{"compound": "Cu₃PSe₄ (copper selenophosphate)", "space_group": "I4̄2m", "system": "conduction electrons", "method": "HSE06 + SOC", "thermoelectric power at 600 K and a carrier density of 1e+18 cm⁻³ [μV K⁻¹]": -544, "thermoelectric power at 600 K and a carrier density of 1e+19 cm⁻³ [μV K⁻¹]": -348, "thermoelectric power at 600 K and a carrier density of 1e+20 cm⁻³ [μV K⁻¹]": -168, "thermoelectric power at 600 K and a carrier density of 1e+21 cm⁻³ [μV K⁻¹]": -64}
{"compound": "MgLa₂O₄", "space_group": "I4/mmm", "system": "hole transport", "method": "HSE06 + SOC", "thermoelectric power at 600 K and a carrier density of 1e+18 cm⁻³ [μV K⁻¹]": 754, "thermoelectric power at 600 K and a carrier density of 1e+19 cm⁻³ [μV K⁻¹]": 555, "thermoelectric power at 600 K and a carrier density of 1e+20 cm⁻³ [μV K⁻¹]": 358, "thermoelectric power at 600 K and a carrier density of 1e+21 cm⁻³ [μV K⁻¹]": 169}
{"compound": "Ag₂SrBaS₂F₂", "space_group": "P4mm", "system": "conduction electrons", "method": "r2SCAN + SOC", "thermoelectric power at 600 K and a carrier density of 1e+18 cm⁻³ [μV K⁻¹]": -471, "thermoelectric power at 600 K and a carrier density of 1e+19 cm⁻³ [μV K⁻¹]": -276, "thermoelectric power at 600 K and a carrier density of 1e+20 cm⁻³ [μV K⁻¹]": -111}
{"compound": "Ca₄OCl₆", "space_group": "P6₃mc", "system": "conduction electrons", "method": "r2SCAN + SOC", "thermoelectric power at 600 K and a carrier density of 1e+18 cm⁻³ [μV K⁻¹]": -766, "thermoelectric power at 600 K and a carrier density of 1e+19 cm⁻³ [μV K⁻¹]": -567, "thermoelectric power at 600 K and a carrier density of 1e+20 cm⁻³ [μV K⁻¹]": -369, "thermoelectric power at 600 K and a carrier density of 1e+21 cm⁻³ [μV K⁻¹]": -174}
{"compound": "TbAgSe2", "space_group": "I41md", "system": "holes", "method": "HSE06", "thermoelectric power at 600 K and a carrier density of 1e+18 cm⁻³ [μV K⁻¹]": 628, "thermoelectric power at 600 K and a carrier density of 1e+19 cm⁻³ [μV K⁻¹]": 429, "thermoelectric power at 600 K and a carrier density of 1e+20 cm⁻³ [μV K⁻¹]": 234, "thermoelectric power at 600 K and a carrier density of 1e+21 cm⁻³ [μV K⁻¹]": 61}
{"compound": "Ca11Al14O32", "space_group": "C2", "system": "holes", "method": "HSE06 + SOC", "remark": "The holes are so heavy that they may hop rather than move in bands, which the calculation assumes", "thermoelectric power at 600 K and a carrier density of 1e+18 cm⁻³ [μV K⁻¹]": 737, "thermoelectric power at 600 K and a carrier density of 1e+19 cm⁻³ [μV K⁻¹]": 539, "thermoelectric power at 600 K and a carrier density of 1e+20 cm⁻³ [μV K⁻¹]": 339, "thermoelectric power at 600 K and a carrier density of 1e+21 cm⁻³ [μV K⁻¹]": 129}
{"compound": "cubic perovskite caesium tin bromide", "system": "hole transport", "method": "HSE06 + SOC", "thermoelectric power at 600 K and a carrier density of 1e+18 cm⁻³ [μV K⁻¹]": 221, "thermoelectric power at 600 K and a carrier density of 1e+19 cm⁻³ [μV K⁻¹]": 90}
{"compound": "Ti₂SrO₅", "space_group": "Cmcm", "system": "hole transport", "method": "HSE06 + SOC", "thermoelectric power at 600 K and a carrier density of 1e+18 cm⁻³ [μV K⁻¹]": 702, "thermoelectric power at 600 K and a carrier density of 1e+19 cm⁻³ [μV K⁻¹]": 504, "thermoelectric power at 600 K and a carrier density of 1e+20 cm⁻³ [μV K⁻¹]": 306, "thermoelectric power at 600 K and a carrier density of 1e+21 cm⁻³ [μV K⁻¹]": 125}
{"compound": "Na2HgPb", "space_group": "F-43m", "system": "holes", "method": "r2SCAN + SOC", "remark": "The undoped crystal's own electrons and holes change the coefficient by 10 μV/K or more up to 10²⁰ per cm³ at 300 K, up to 10²¹ at 600 K and up to 10²¹ at 900 K, and the second set's often at heavier doping and lower temperature too. Those values, of which some even have their sign reversed, hang on the overlap, and on giving electrons and holes the same relaxation time. r2SCAN can close a real gap. HSE06 gives these bands no gap", "thermoelectric power at 600 K and a carrier density of 1e+18 cm⁻³ [μV K⁻¹]": -32, "thermoelectric power at 600 K and a carrier density of 1e+19 cm⁻³ [μV K⁻¹]": -32, "thermoelectric power at 600 K and a carrier density of 1e+20 cm⁻³ [μV K⁻¹]": -30, "thermoelectric power at 600 K and a carrier density of 1e+21 cm⁻³ [μV K⁻¹]": 19}
{"compound": "C₇H₆CuIN₄", "space_group": "C2", "system": "conduction electrons", "method": "HSE06 + SOC", "remark": "The electrons are so heavy that they may hop rather than move in bands, which the calculation assumes", "thermoelectric power at 600 K and a carrier density of 1e+18 cm⁻³ [μV K⁻¹]": -785, "thermoelectric power at 600 K and a carrier density of 1e+19 cm⁻³ [μV K⁻¹]": -586, "thermoelectric power at 600 K and a carrier density of 1e+20 cm⁻³ [μV K⁻¹]": -387, "thermoelectric power at 600 K and a carrier density of 1e+21 cm⁻³ [μV K⁻¹]": -180}
{"compound": "AlVO₄ (aluminium orthovanadate)", "space_group": "I4̄", "system": "hole transport", "method": "HSE06 + SOC", "thermoelectric power at 600 K and a carrier density of 1e+18 cm⁻³ [μV K⁻¹]": 829, "thermoelectric power at 600 K and a carrier density of 1e+19 cm⁻³ [μV K⁻¹]": 630, "thermoelectric power at 600 K and a carrier density of 1e+20 cm⁻³ [μV K⁻¹]": 432, "thermoelectric power at 600 K and a carrier density of 1e+21 cm⁻³ [μV K⁻¹]": 233}
{"compound": "Ba2As6O11", "space_group": "P1", "system": "electrons", "method": "r2SCAN + SOC", "thermoelectric power at 600 K and a carrier density of 1e+18 cm⁻³ [μV K⁻¹]": -736, "thermoelectric power at 600 K and a carrier density of 1e+19 cm⁻³ [μV K⁻¹]": -538, "thermoelectric power at 600 K and a carrier density of 1e+20 cm⁻³ [μV K⁻¹]": -339, "thermoelectric power at 600 K and a carrier density of 1e+21 cm⁻³ [μV K⁻¹]": -133}
{"compound": "BaAu2F8", "space_group": "I-4", "system": "holes", "method": "HSE06 + SOC", "remark": "The holes are so heavy that they may hop rather than move in bands, which the calculation assumes", "thermoelectric power at 600 K and a carrier density of 1e+18 cm⁻³ [μV K⁻¹]": 825, "thermoelectric power at 600 K and a carrier density of 1e+19 cm⁻³ [μV K⁻¹]": 627, "thermoelectric power at 600 K and a carrier density of 1e+20 cm⁻³ [μV K⁻¹]": 428, "thermoelectric power at 600 K and a carrier density of 1e+21 cm⁻³ [μV K⁻¹]": 228}
{"compound": "RbVO₂(SeO₄)·3H₂O", "space_group": "P2₁", "system": "conduction electrons", "method": "HSE06 + SOC", "thermoelectric power at 600 K and a carrier density of 1e+18 cm⁻³ [μV K⁻¹]": -781, "thermoelectric power at 600 K and a carrier density of 1e+19 cm⁻³ [μV K⁻¹]": -582, "thermoelectric power at 600 K and a carrier density of 1e+20 cm⁻³ [μV K⁻¹]": -384, "thermoelectric power at 600 K and a carrier density of 1e+21 cm⁻³ [μV K⁻¹]": -181}
{"compound": "AgGaTe2", "space_group": "P-4m2", "system": "holes", "method": "r2SCAN + SOC", "remark": "The undoped crystal's own electrons and holes change the coefficient by 10 μV/K or more up to 10¹⁹ per cm³ at 300 K, up to 10¹⁹ at 600 K and up to 10²⁰ at 900 K, and the second set's often at heavier doping and lower temperature too. Those values, of which some even have their sign reversed, hang on the gap, and on giving electrons and holes the same relaxation time. r2SCAN usually makes a gap too narrow. HSE06 gives these bands a gap of 0.31 eV", "thermoelectric power at 600 K and a carrier density of 1e+18 cm⁻³ [μV K⁻¹]": -89, "thermoelectric power at 600 K and a carrier density of 1e+19 cm⁻³ [μV K⁻¹]": 27, "thermoelectric power at 600 K and a carrier density of 1e+20 cm⁻³ [μV K⁻¹]": 172, "thermoelectric power at 600 K and a carrier density of 1e+21 cm⁻³ [μV K⁻¹]": 83}
{"compound": "ScBi₃O₆", "space_group": "R3̄", "system": "conduction electrons", "method": "HSE06 + SOC", "thermoelectric power at 600 K and a carrier density of 1e+18 cm⁻³ [μV K⁻¹]": -676, "thermoelectric power at 600 K and a carrier density of 1e+19 cm⁻³ [μV K⁻¹]": -478, "thermoelectric power at 600 K and a carrier density of 1e+20 cm⁻³ [μV K⁻¹]": -282, "thermoelectric power at 600 K and a carrier density of 1e+21 cm⁻³ [μV K⁻¹]": -108}